Calculated properties

Calculations on the zinc selenide ZnSe (temperature: 300, mass of: Zn, mass: 24.3) with Boltzmann equation in r2SCAN+rVV10, with Zn's mass set to 24.3 yield an average lattice thermal conductivity at 300 K (BTE, r2SCAN) with the atomic mass of one element changed of 34.21 W/m·K, a r2SCAN Boltzmann-transport lattice thermal conductivity κl along the best-conducting direction at 300 K after mass substitution on one element of 34.21 W/m·K, a lowest directional κL at 300 K (r2SCAN, phonon BTE, mass of one element altered) of 34.21 W/m·K, a r2SCAN-BTE phonon thermal conductivity anisotropy factor (highest/lowest direction) at 300 K after changing the atomic mass of one element of 1.00, an orientationally averaged lattice thermal conductivity κl at 300 K with monoisotopic elements and mass substitution on one species (Peierls–Boltzmann equation, r2SCAN) of 37.39 W/m·K and a mean fractional linewidth ⟨Γ/ω⟩ at T = 300 K from the phonon BTE (r2SCAN, one element assigned a different mass) of 0.73 %.